DFT results

Crystal	Symmetry	Functional	G-modulus [GPa]	Young modulus [GPa]
ordered HgSe0.25S0.75	P-43m, #215	r2SCAN meta-GGA	14	38